At the r2SCAN+rVV10 level, Sr2AlGeAs (space group P21/m) shows an energy above hull (E_hull) of 81 meV per atom, an E_coh per atom of 3.80 eV atom⁻¹ and a D_calc of 3.96 g/cm^3.
At the r2SCAN+rVV10 level, actinium silver magnesium telluride (AcAgMgTe3) (space group P2_1/m) shows an energy above hull (E_hull) of 35 meV per atom, an E_coh per atom of 3.87 eV atom⁻¹, a D_calc of 6.83 g/cm^3 and a DFT+SOC formation energy of -1.143 eV atom⁻¹.
At the r2SCAN+U level, PbCrVO5 (space group C2/c) shows an energy above hull (E_hull) of 43 meV per atom, a D_calc of 6.11 g/cm^3 and a DFT+SOC formation energy of -2.107 eV atom⁻¹.
At the r2SCAN+rVV10 level, AgRbB2Br8 (space group R-3) shows an energy above hull (E_hull) of 7 meV per atom, an E_coh per atom of 3.16 eV atom⁻¹ and a D_calc of 4.36 g/cm^3.
At the r2SCAN+rVV10 level, Y4N2Te3 (space group Pnna) shows an energy above hull (E_hull) of 1 meV per atom, an E_coh per atom of 5.67 eV atom⁻¹, a D_calc of 5.50 g/cm^3 and a DFT+SOC formation energy of -1.837 eV atom⁻¹.
At the r2SCAN+rVV10 level, rubidium indium gallium chloride (RbInGa2Cl8) (space group P-3) shows an energy above hull (E_hull) of 26 meV per atom, an E_coh per atom of 3.20 eV atom⁻¹ and a D_calc of 2.83 g/cm^3.
At the r2SCAN+rVV10 level, C6H16N6NiS2 (space group P-1) shows an energy above hull (E_hull) of 196 meV per atom, an E_coh per atom of 4.09 eV atom⁻¹ and a D_calc of 1.74 g/cm^3.
At the DFT-r2SCAN level, lithium calcium neptunium oxide (LiCaNpO5) (space group C2/c) shows an energy above hull (E_hull) of 59 meV per atom, an E_coh per atom of 5.59 eV atom⁻¹, a D_calc of 5.44 g/cm^3 and a DFT+SOC formation energy of -2.858 eV atom⁻¹.
At the r2SCAN+rVV10 level, strontium calcium lead chloride (SrCaPbCl6) (space group P4_2nm) shows an energy above hull (E_hull) of 61 meV per atom, an E_coh per atom of 4.02 eV atom⁻¹, a D_calc of 3.23 g/cm^3 and a DFT+SOC formation energy of -2.305 eV atom⁻¹.
At the DFT-r2SCAN level, potassium protactinium vanadium oxide (KPaVO5) (space group C2/c) shows an energy above hull (E_hull) of 69 meV per atom, an E_coh per atom of 6.32 eV atom⁻¹, a D_calc of 5.05 g/cm^3 and a DFT+SOC formation energy of -3.072 eV atom⁻¹.
At the r2SCAN+rVV10 level, cesium silver telluride (CsAgTe) (space group P-6m2) shows an energy above hull (E_hull) of 0.0 meV per atom, an E_coh per atom of 2.92 eV atom⁻¹, a D_calc of 5.57 g/cm^3 and a DFT+SOC formation energy of -0.766 eV atom⁻¹.
According to DFT-r2SCAN, thallium nickel palladium selenide (Tl2Ni3PdSe6) (space group P-3m1) has an energy above hull (E_hull) of 18 meV per atom, an E_coh per atom of 3.52 eV atom⁻¹, a D_calc of 7.26 g/cm^3 and a DFT+SOC formation energy of -0.386 eV atom⁻¹.
According to r2SCAN+U, MnTiMoO6 (space group P42nm) has an energy above hull (E_hull) of 62 meV per atom and a D_calc of 5.11 g/cm^3.
At the DFT-r2SCAN level, TlUO8HSe2 (space group P2_1/c) shows an energy above hull (E_hull) of 0.0 meV per atom, an E_coh per atom of 4.55 eV atom⁻¹, a D_calc of 5.63 g/cm^3 and a DFT+SOC formation energy of -1.642 eV atom⁻¹.
At the r2SCAN+rVV10 level, potassium yttrium uranium sulfide (K3YU2S6) (space group C2/m) shows an energy above hull (E_hull) of 7 meV per atom, an E_coh per atom of 5.04 eV atom⁻¹, a D_calc of 4.57 g/cm^3 and a DFT+SOC formation energy of -1.894 eV atom⁻¹.
At the r2SCAN+U level, perovskite CoKF3 (space group Pm-3m) shows an energy above hull (E_hull) of 0.0 meV per atom and a D_calc of 3.83 g/cm^3. When CoKF3 (Pm-3m) is measured, the density is 3.82 g/cm³ (perovskite).
At the r2SCAN+U level, FeMgCa2Si4O12 (space group C2) shows an energy above hull (E_hull) of 1 meV per atom and a D_calc of 3.46 g/cm^3.
According to r2SCAN+U, lanthanum chromium americium oxide (LaCr4Am3O12) (space group Pm) has an energy above hull (E_hull) of 3 meV per atom, a D_calc of 9.13 g/cm^3 and a DFT+SOC formation energy of -2.990 eV atom⁻¹.
According to r2SCAN+rVV10, rubidium lithium cadmium telluride (RbLiCdTe2) (space group I-4m2) has an energy above hull (E_hull) of 0.0 meV per atom, an E_coh per atom of 2.78 eV atom⁻¹, a D_calc of 4.81 g/cm^3 and a DFT+SOC formation energy of -1.018 eV atom⁻¹.
At the r2SCAN+U level, NiP2O7 (space group R-3) shows an energy above hull (E_hull) of 189 meV per atom and a D_calc of 3.33 g/cm^3.
At the r2SCAN+U level, CoBiSeO6 (space group P-31c) shows an energy above hull (E_hull) of 38 meV per atom, a D_calc of 7.06 g/cm^3 and a DFT+SOC formation energy of -1.025 eV atom⁻¹.
At the DFT-r2SCAN level, OsRb3Br2F6 (space group P-3m1) shows an energy above hull (E_hull) of 40 meV per atom, an E_coh per atom of 3.76 eV atom⁻¹, a D_calc of 4.14 g/cm^3 and a DFT+SOC formation energy of -2.233 eV atom⁻¹.
At the DFT-r2SCAN level, SrHg2F8 (space group I422) shows an energy above hull (E_hull) of 16 meV per atom, an E_coh per atom of 2.95 eV atom⁻¹, a D_calc of 5.82 g/cm^3 and a DFT+SOC formation energy of -2.075 eV atom⁻¹.
At the DFT-r2SCAN level, AgLaOSe (space group P4/nmm) shows an energy above hull (E_hull) of 0.0 meV per atom, an E_coh per atom of 5.26 eV atom⁻¹ and a D_calc of 7.07 g/cm^3.